Simulation summary

1. La3Sc2Se7 (C2/m): r2SCAN+rVV10 (remark: metallic, and in good metals electrons carry most of the heat) B/G ratio 2.20, speed of sound (longitudinal) 4.39 km s⁻¹, transverse sound velocity 2.34 km s⁻¹, Debye sound velocity vD 2.61 km s⁻¹, Debye temperature 262 K, minimum lattice thermal conductivity κ_min 0.57 W/m·K
2. YScZnGa (F-43m): r²SCAN (remark: metallic, and in good metals electrons carry most of the heat) B/G ratio 1.63, speed of sound (longitudinal) 5.05 km s⁻¹, transverse sound velocity 2.94 km s⁻¹, Debye sound velocity vD 3.26 km s⁻¹, Debye temperature 354 K, minimum lattice thermal conductivity κ_min 0.81 W/m·K
3. Zr2AuAl (P4/mmm): r²SCAN (remark: metallic, and in good metals electrons carry most of the heat) B/G ratio 2.86, speed of sound (longitudinal) 4.53 km s⁻¹, transverse sound velocity 2.21 km s⁻¹, Debye sound velocity vD 2.48 km s⁻¹, Debye temperature 276 K, minimum lattice thermal conductivity κ_min 0.69 W/m·K
4. RbCdGeAs2 (P-1): r2SCAN+rVV10 B/G ratio 1.56, speed of sound (longitudinal) 3.23 km s⁻¹, transverse sound velocity 1.90 km s⁻¹, Debye sound velocity vD 2.10 km s⁻¹, Debye temperature 208 K, minimum lattice thermal conductivity κ_min 0.43 W/m·K
5. MgHgSe2 (C2/m): r2SCAN+rVV10 B/G ratio 1.93, speed of sound (longitudinal) 2.95 km s⁻¹, transverse sound velocity 1.63 km s⁻¹, Debye sound velocity vD 1.82 km s⁻¹, Debye temperature 187 K, minimum lattice thermal conductivity κ_min 0.41 W/m·K
6. Na5Nd4Ge4O16F (I-4): r²SCAN B/G ratio 2.33, speed of sound (longitudinal) 5.35 km s⁻¹, transverse sound velocity 2.80 km s⁻¹, Debye sound velocity vD 3.13 km s⁻¹, Debye temperature 389 K, minimum lattice thermal conductivity κ_min 1.1 W/m·K
7. Y3CuSnSe7 (P63): r²SCAN B/G ratio 2.19, speed of sound (longitudinal) 3.92 km s⁻¹, transverse sound velocity 2.09 km s⁻¹, Debye sound velocity vD 2.33 km s⁻¹, Debye temperature 239 K, minimum lattice thermal conductivity κ_min 0.53 W/m·K
8. MgPd9In2 (P4/mmm): r²SCAN (remark: metallic, and in good metals electrons carry most of the heat) B/G ratio 4.15, speed of sound (longitudinal) 4.38 km s⁻¹, transverse sound velocity 1.87 km s⁻¹, Debye sound velocity vD 2.11 km s⁻¹, Debye temperature 251 K, minimum lattice thermal conductivity κ_min 0.72 W/m·K
9. SrYNi2P2 (P-3m1): r²SCAN (remark: metallic, and in good metals electrons carry most of the heat) B/G ratio 1.88, speed of sound (longitudinal) 5.76 km s⁻¹, transverse sound velocity 3.21 km s⁻¹, Debye sound velocity vD 3.57 km s⁻¹, Debye temperature 404 K, minimum lattice thermal conductivity κ_min 0.98 W/m·K
10. C14H18O12S2Zn (P-1): r2SCAN+rVV10 B/G ratio 2.82, speed of sound (longitudinal) 4.57 km s⁻¹, transverse sound velocity 2.24 km s⁻¹, Debye sound velocity vD 2.52 km s⁻¹, Debye temperature 359 K, minimum lattice thermal conductivity κ_min 1.2 W/m·K
11. Ca5Sn2N6 (C2/m): r²SCAN B/G ratio 2.01, speed of sound (longitudinal) 5.78 km s⁻¹, transverse sound velocity 3.16 km s⁻¹, Debye sound velocity vD 3.53 km s⁻¹, Debye temperature 412 K, minimum lattice thermal conductivity κ_min 1.0 W/m·K
12. PN2H (P2/c): r²SCAN B/G ratio 0.94, speed of sound (longitudinal) 7.43 km s⁻¹, transverse sound velocity 4.93 km s⁻¹, Debye sound velocity vD 5.39 km s⁻¹, Debye temperature 762 K, minimum lattice thermal conductivity κ_min 2.2 W/m·K